Simulation summary

| Formula | Symmetry | Functional | m*/m_band (DMFT) | Sommerfeld coefficient γ per formula unit from DMFT [mJ/(mol K²)] | DMFT instantaneous local magnetic moment [μB] | Long-time local moment from DMFT [μB] | Paramagnetic DMFT band gap [eV] |
|---|---|---|---|---|---|---|---|
| Ta4N5 | I4/m, tetragonal | r2SCAN+DMFT at 600 K, paramagnetic | 1.05 | 3.2 | 1.512 | 0.02 | 0.0 |